First-principles data

Crystal, Symmetry, Case, Functional, Remark, Result
GdBiO3, R-3, -, r²SCAN, -, 6p-projected electron count per Bi site in the occupied bands 1.4; occupied Bi 6p band centre relative to the VBM -3.56 eV; 2p-projected electron count per O site in the occupied bands 4.9; occupied O 2p band centre relative to the VBM -2.27 eV
amorphous Ge47Se28Te25, -, -, r2SCAN with HSE06's shift, "a learned potential made the glass; this method failed a lab check: Tauc gap, between like materials", calculated Tauc band gap 0.534 eV
Cd7S5SeTe, R3m, -, PBEsol, -, atomic volume 21 A^3/atom
W2MoAl, Ama2, -, r²SCAN, -, bulk resistivity times mean free path along the axis where the product is largest 14.5 ×10⁻¹⁶ Ω m²
RbNpVO6, C2, -, r2SCAN shifted to the HSE06 gap, -, refractive index in the long-wavelength limit 1.78; high-frequency dielectric constant 3.16; refractive index n (λ = 589 nm) 1.81; birefringence Δn at long wavelengths 0.165; 589 nm birefringence 0.178; Abbe number 33
PtTi3N2, P63/mmc, -, r²SCAN, -, Pt-5d N(EF) per eV per Pt atom 0.30; Ti-3d N(EF) per eV per Ti atom 0.65; N-2p N(EF) per eV per N atom 0.075
RhPd3Si4, Pm, -, r²SCAN, -, compression modulus 176 GPa
CdHfN2, I41/amd, -, PBEsol, -, heat of formation -0.9 eV per atom
BaHgBe2F8, C2/m, -, r2SCAN + SOC, -, VB spin splitting 0.00 meV; linear-in-k valence-band spin-splitting parameter 0.00 eV Å; conduction band spin-splitting energy 0.00 meV; SOC-induced spin-splitting parameter α (conduction band) 0.00 eV Å
cubic InN, -, "substitutional Zr on the In site (Zr_In), reservoirs: phases into which the host would decompose", r2SCAN with HSE06 band edges, "further charges may be stable; Its formation energy is below zero at every Fermi level, so either the crystal takes up this defect in bulk, or a competing phase that would limit it isn't listed", ΔHf (EF = E_VBM + Eg/2) -0.88 eV
MnZnSe2, P-4m2, -, MGGAC, -, maximum atom-resolved spin moment 4.306 μ_B
Mn2OSe, I-42d, in the Cd2OSe lattice, PBEsol+DMFT, -, highest long-lived on-site d-electron moment in the paramagnetic (PM) phase 4.867 μ_B; largest instantaneous d-shell moment m_inst 4.880 μ_B